## Fe3InSn2 (P6/mmm)
WC results
remark: not the ground state
total spin moment per formula unit: 5.12 μB

## Co₂HfSi (No. 225)
r2SCAN results
net magnetic moment: 2.0 μB/formula unit

## AgBiSCl₂ (No. 63)
optB86b-vdW results
net magnetic moment: 0.00 μB per formula unit

## VWFe₄ (No. 216)
BEEF-vdW results
remark: doubtful; another spin order may be lower
net moment per formula unit: 4.87 μB

## PdPaS₃ (No. 14)
r2SCAN results
net moment: 0.00 μB/formula unit

## CoPd₅SiB (No. 26)
r2SCAN results
remark: the magnetic order is undecided
magnetic moment per formula unit: 0.00 μB

## La3RuGe2 (Pnma)
r2SCAN results
total spin moment: 0.00 μB per formula unit

## FeBrF₂ (No. 129)
r²SCAN+rVV10 results
net moment per formula unit: 0.00 μB

## La2TiWO7Cl2 (P42/m)
r2SCAN results
magnetic moment: 0.00 μB per formula unit

## LiLaAu₂ (No. 225)
PBE results
net magnetic moment: 0.00 μB per formula unit

## cesium chloroplatinate (Cs₂PtCl₆) (No. 225)
PBE results
net magnetic moment: 0.00 μB per formula unit

## Co₅Ni₃ (No. 119)
HSEsol results
total spin moment: 11.32 μB per formula unit

## Mg₄In₂O₆(O₂) (No. 2)
r2SCAN results
total magnetic moment per formula unit: 0.00 μB

## Cr2S3 (R-3)
LDA results
magnetic moment per formula unit: 0.00 μB

## SmNi₂Sb₂ (No. 129)
r2SCAN results
remark: 4f moments left out
total magnetic moment: 0.00 μB/formula unit

## 2H-vanadium ditelluride (No. 194)
LDA results
remark: other calculations of this phase find no net moment
magnetic moment: 0.75 μB per formula unit

## Fe₄STe₃ (No. 107)
PBE+D3(BJ) results
remark: another spin order may be lower
net magnetic moment: 7.31 μB per formula unit

## Mg₃Si₄O₁₀(O₂) (No. 9)
r²SCAN+rVV10 results
total spin moment: 0.00 μB per formula unit

## K3LiAu8 (R3m)
r2SCAN results
magnetic moment: 0.00 μB per formula unit

## FeRh₅Zn₂B₂ (No. 127)
r2SCAN results
magnetic moment: 0.00 μB per formula unit

## EuSn₃ (No. 221)
r2SCAN results
net magnetic moment: 0.00 μB per formula unit

## lithium antimonate (LiSbO₃) (No. 148)
r2SCAN results
total magnetic moment per formula unit: 0.00 μB

## MnCr5S8 (I-4m2)
r2SCAN results
remark: the magnetic order is undecided
magnetic moment: 11.00 μB/formula unit

## NiPo₂ (No. 164)
r2SCAN results
net moment: 0.00 μB/formula unit

## Al₅Sb₃Te₃ (No. 25)
r2SCAN results
total magnetic moment per formula unit: 0.00 μB

## CaCO3 (Ama2)
PBE results
magnetic moment per formula unit: 0.00 μB

## K₄MgCr₂F₁₁ (No. 51)
r²SCAN+U results
remark: the magnetic order is undecided
net magnetic moment: 7.00 μB/formula unit

## Pb₂CoTaO₆ (No. 44)
r²SCAN+U results
net moment per formula unit: 0.00 μB

## Pd₅Te₄ (No. 143)
r²SCAN+rVV10 results
net moment per formula unit: 0.00 μB

## Y2PSe (P4/mmm)
r²SCAN+rVV10 results
total magnetic moment: 0.00 μB/formula unit

## TiCoNiGa (No. 216)
PBEsol results
net moment: 0.18 μB/formula unit

## delta-YH2 (Fm-3m)
r²SCAN+rVV10 results
magnetic moment per formula unit: 0.00 μB